{"compound": "monoclinic CaY2F8", "space_group": "C2/m", "method": "r2SCAN shifted to the HSE06 gap", "refractive index at 25° from [001] at a wavelength of 589 nm": 1.52, "refractive index at 589 nm for light polarized at 11° to a": 1.54, "RI at 589 nm (along b)": 1.55}
{"compound": "InNF", "space_group": "C2/m", "method": "r2SCAN+rVV10 shifted to the HSE06 gap", "refractive index along c* at a wavelength of 589 nm": 1.86, "RI at 589 nm (along a)": 2.32, "RI at 589 nm (along b)": 2.34}
{"compound": "S2Cl2", "space_group": "Fdd2", "method": "r2SCAN+rVV10 shifted to the HSE06 gap", "RI at 589 nm (along a)": 2.10, "RI at 589 nm (along b)": 2.18, "refractive index n in the crystallographic c direction at λ = 589 nm": 2.04}
{"compound": "orthorhombic Ca2PN3", "space_group": "Cmce", "method": "r2SCAN shifted to the HSE06 gap", "RI at 589 nm (along a)": 2.14, "RI at 589 nm (along b)": 2.22, "refractive index n in the crystallographic c direction at λ = 589 nm": 2.21}
{"compound": "orthorhombic SrSnO3", "space_group": "Cmcm", "method": "r2SCAN shifted to the HSE06 gap", "RI at 589 nm (along a)": 1.99, "RI at 589 nm (along b)": 1.95, "refractive index n in the crystallographic c direction at λ = 589 nm": 1.93}
{"compound": "monoclinic CH7N7O4", "space_group": "Pc", "method": "r2SCAN+rVV10 shifted to the HSE06 gap", "refractive index at 589 nm for light polarized at 18° to a": 1.49, "RI at 589 nm (along b)": 1.84, "refractive index at 13° from [001] at a wavelength of 589 nm": 1.87}
{"compound": "trigonal Cs2HfF6", "space_group": "P-3m1", "method": "r2SCAN shifted to the HSE06 gap", "n_o(589 nm)": 1.52, "refractive index n in the crystallographic c direction at λ = 589 nm": 1.51}
{"compound": "monoclinic C10H8N2O2", "space_group": "Pc", "method": "r2SCAN+rVV10 shifted to the HSE06 gap", "refractive index at 589 nm for light polarized at 29° to a": 1.56, "RI at 589 nm (along b)": 1.95, "refractive index at 17° from [001] at a wavelength of 589 nm": 2.16}
{"compound": "rhombohedral Mn4CrF10", "space_group": "R-3m", "method": "r2SCAN+U shifted to the HSE06 gap", "n_o(589 nm)": 1.56, "refractive index n in the crystallographic c direction at λ = 589 nm": 1.57}
{"compound": "monoclinic BaSi(AsO4)2", "space_group": "C2/m", "method": "r2SCAN shifted to the HSE06 gap", "refractive index at 589 nm for light polarized at 7° to a": 1.72, "RI at 589 nm (along b)": 1.73, "refractive index at 589 nm nearly normal to the ab plane": 1.77}
{"compound": "LaZn3As3", "space_group": "P63/m", "method": "r2SCAN+rVV10 shifted to the HSE06 gap", "n_o(589 nm)": 3.96, "refractive index n in the crystallographic c direction at λ = 589 nm": 4.41}
{"compound": "monoclinic C5H5BClNO2", "space_group": "P2_1/c", "method": "r2SCAN+rVV10 shifted to the HSE06 gap", "RI at 589 nm (along b)": 1.58, "refractive index at 589 nm nearly normal to the ab plane": 1.82, "refractive index at 589 nm for light polarized at 10° to a": 1.94}
{"compound": "tetragonal HfTaMn2", "space_group": "P4/mmm", "method": "DFT-PBEsol", "remark": "doubtful: two programs disagree under PBEsol", "n(589 nm)": 4.421, "k (589 nm)": 3.798, "k (193 nm)": 2.997}
{"compound": "orthorhombic CaMg2Se3", "space_group": "Immm", "method": "r2SCAN shifted to the HSE06 gap", "RI at 589 nm (along a)": 2.51, "RI at 589 nm (along b)": 2.52, "refractive index n in the crystallographic c direction at λ = 589 nm": 2.52}
{"compound": "SrPtF6", "space_group": "R-3", "method": "r2SCAN shifted to the HSE06 gap", "n_o(589 nm)": 1.58, "refractive index n in the crystallographic c direction at λ = 589 nm": 1.60}
{"compound": "triclinic Sr2AtO6H", "space_group": "P1", "method": "r2SCAN shifted to the HSE06 gap", "refractive index at 31° from [001] at a wavelength of 589 nm": 1.92, "refractive index at 589 nm in a direction 28° from the b axis": 1.98, "refractive index (589 nm, nearly ⊥ bc plane)": 2.05}
{"compound": "rhombohedral Li2CoSn3O8", "space_group": "R-3m", "method": "r2SCAN+U shifted to the HSE06 gap", "n_o(589 nm)": 1.90, "refractive index n in the crystallographic c direction at λ = 589 nm": 1.88}
{"compound": "triclinic Li4HP5O15", "space_group": "P-1", "method": "r2SCAN shifted to the HSE06 gap", "refractive index at 44° from [001] at a wavelength of 589 nm": 1.59, "refractive index at 48° from [001] at a wavelength of 589 nm": 1.60, "refractive index at 589 nm for light polarized at 46° to a": 1.61}
{"compound": "monoclinic Cu(VO)2(PO4)2", "space_group": "P2_1/c", "method": "r2SCAN+U shifted to the HSE06 gap", "refractive index at 589 nm for light polarized at 18° to a": 1.86, "RI at 589 nm (along b)": 1.94, "refractive index at 20° from [001] at a wavelength of 589 nm": 2.09}
{"compound": "monoclinic Na2PrErSe4", "space_group": "P2/m", "method": "r2SCAN+rVV10 shifted to the HSE06 gap", "refractive index along c* at a wavelength of 589 nm": 2.43, "RI at 589 nm (along b)": 2.62, "RI at 589 nm (along a)": 2.63}
{"compound": "triclinic C28H32CdN2O4P2S4", "space_group": "P-1", "method": "r2SCAN+rVV10 shifted to the HSE06 gap", "refractive index at 589 nm for light polarized at 17° to a": 1.74, "refractive index at 589 nm in a direction 23° from the b axis": 1.87, "refractive index at 29° from [001] at a wavelength of 589 nm": 1.98}
{"compound": "trigonal TlAgTiBr6", "space_group": "P312", "method": "r2SCAN+rVV10 shifted to the HSE06 gap", "n_o(589 nm)": 2.43, "refractive index n in the crystallographic c direction at λ = 589 nm": 2.54}
{"compound": "monoclinic BaTeO4", "space_group": "P2_1/c", "method": "r2SCAN shifted to the HSE06 gap", "refractive index at 589 nm for light polarized at 20° to a": 1.80, "RI at 589 nm (along b)": 1.81, "refractive index at 41° from [001] at a wavelength of 589 nm": 1.83}
{"compound": "güggenite (Cu2MgO3)", "method": "r2SCAN shifted to the HSE06 gap", "RI at 589 nm (along a)": 3.11, "RI at 589 nm (along b)": 2.29, "refractive index n in the crystallographic c direction at λ = 589 nm": 2.08}
{"compound": "monoclinic AgFe2Cl6", "space_group": "C2", "method": "r2SCAN+U+rVV10 shifted to the HSE06 gap", "refractive index at 16° from [001] at a wavelength of 589 nm": 1.98, "RI at 589 nm (along b)": 2.12, "refractive index at 589 nm for light polarized at 28° to a": 2.39}
{"compound": "monoclinic Cu2CdSiTeSe3", "space_group": "Cm", "method": "r2SCAN shifted to the HSE06 gap", "RI at 589 nm (along b)": 3.11, "refractive index at 589 nm for light polarized at 6° to a": 3.18, "refractive index at 589 nm nearly normal to the ab plane": 3.23}
{"compound": "monoclinic Ba2Mo3O10", "space_group": "C2/m", "method": "r2SCAN+U shifted to the HSE06 gap", "refractive index at 589 nm for light polarized at 22° to a": 2.23, "refractive index at 589 nm in a direction 24° from the b axis": 2.54, "refractive index at 35° from [001] at a wavelength of 589 nm": 2.61}
{"compound": "rhombohedral Cd2GeI6", "space_group": "R-3m", "method": "r2SCAN+rVV10 shifted to the HSE06 gap", "n_o(589 nm)": 2.66, "refractive index n in the crystallographic c direction at λ = 589 nm": 2.55}
{"compound": "tetragonal Fr3Ca2I2Br5", "space_group": "I4/mmm", "method": "r2SCAN shifted to the HSE06 gap with spin–orbit coupling", "n_o(589 nm)": 1.82, "refractive index n in the crystallographic c direction at λ = 589 nm": 1.83}
{"compound": "monoclinic C9H9N3O5", "space_group": "P2_1", "method": "r2SCAN+rVV10 shifted to the HSE06 gap", "refractive index at 22° from [001] at a wavelength of 589 nm": 1.64, "RI at 589 nm (along b)": 2.00, "refractive index at 589 nm for light polarized at 32° to a": 2.02}
{"compound": "triclinic C10H10F2O4S2", "space_group": "P-1", "method": "r2SCAN+rVV10 shifted to the HSE06 gap", "refractive index at 589 nm in a direction 44° from the b axis": 1.62, "refractive index at 589 nm for light polarized at 39° to a": 1.79, "refractive index at 30° from [001] at a wavelength of 589 nm": 1.82}
{"compound": "HgF", "space_group": "I4/mmm", "method": "r2SCAN+rVV10 shifted to the HSE06 gap", "n_o(589 nm)": 2.08, "refractive index n in the crystallographic c direction at λ = 589 nm": 2.54}